CaNb(BO<sub>3</sub>)<sub>2</sub> in R-3, rhombohedral by DFT (r2SCAN) -> main component V<sub>zz</sub> of the EFG tensor at Ca -1.95 ×10²¹ V/m², Ca-site field-gradient asymmetry parameter 0.45, Ca quadrupolar coupling constant C<sub>Q</sub> (absolute value) 1.92 MHz, position of the highest-frequency peak in the calcium NQR spectrum 0.403 MHz, main component V<sub>zz</sub> of the EFG tensor at Nb 9.54 ×10²¹ V/m², Nb-site field-gradient asymmetry parameter 0.71
MnZrO<sub>3</sub> in P6<sub>3</sub>cm, hexagonal by r²SCAN+U -> main component V<sub>zz</sub> of the EFG tensor at Mn -3.20 ×10²¹ V/m², Mn-site field-gradient asymmetry parameter 0.79, Mn quadrupolar coupling constant C<sub>Q</sub> (absolute value) 25.5 MHz, position of the highest-frequency peak in the manganese NQR spectrum 7.00 MHz
Ca2LaNbO6 in R3 by DFT (r2SCAN) -> main component V<sub>zz</sub> of the EFG tensor at La 12.7 ×10²¹ V/m², La-site field-gradient asymmetry parameter 0.00, La quadrupolar coupling constant C<sub>Q</sub> (absolute value) 63.4 MHz, position of the highest-frequency peak in the lanthanum NQR spectrum 13.6 MHz, main component V<sub>zz</sub> of the EFG tensor at Nb 3.02 ×10²¹ V/m², Nb-site field-gradient asymmetry parameter 0.00
SrAu<sub>2</sub>Sb<sub>2</sub> in P4/nmm, tetragonal by r²SCAN+rVV10 -> main component V<sub>zz</sub> of the EFG tensor at Sr 0.79 ×10²¹ V/m², Sr-site field-gradient asymmetry parameter 0.00, Sr quadrupolar coupling constant C<sub>Q</sub> (absolute value) 5.84 MHz, position of the highest-frequency peak in the strontium NQR spectrum 0.973 MHz